Computed values

r2SCAN meta-GGA gives CrVP4 in Cm a V 3d partial density of states at the Fermi level per eV per V atom of 0.33, a Cr 3d partial density of states at the Fermi level per eV per Cr atom of 0.35 and a P 3p partial density of states at the Fermi level per eV per P atom of 0.031.